Task: estimate the PET-OMAD-S (machine-learned potential) result for Pt5Au3 intermetallic in I4/mmm.
Answer: volume of the unit cell (Z = 2) 250.7 Å³